Crystal & Space group & Case & Method & Electron effective mass [m_e] \\
\hline
Pb2Cd4Se3Te3 & Cm & at 1.5 GPa & hybrid DFT (HSE06) & 0.39 \\